DFT results

| Compound | Symmetry | Theory | 11 component of the elastic stiffness tensor in Voigt notation [GPa] | 12 component of the elastic stiffness tensor in Voigt notation [GPa] | 13 component of the elastic stiffness tensor in Voigt notation [GPa] | 22 component of the elastic stiffness tensor in Voigt notation [GPa] | 23 component of the elastic stiffness tensor in Voigt notation [GPa] | 33 component of the elastic stiffness tensor in Voigt notation [GPa] |
|---|---|---|---|---|---|---|---|---|
| Sr3Zn2In2 | C2/m | r²SCAN | 58.0 | 25.4 | 20.5 | 31.9 | 30.2 | 53.2 |